DFT results

Crystal, Space group, Functional, Result
rhombohedral Bi4FeGa3O12, #161, r2SCAN+U, "unit cell volume (hexagonal axes, Z = 6) 1470 Å³"
chalcopyrite BeGeP2, -, PBEsol, conventional cell volume 278.2 Å³; number of atoms in the cell 16
PdFeZn2, P4/mmm, PBE, conventional cell volume 54.72 Å³; number of formula units Z 1
tetragonal MgZnO2, #122, MACE-MPA-0 (machine-learned potential), volume of the unit cell 196.1 Å³; number of formula units Z 4; volume per atom 12.26 Å³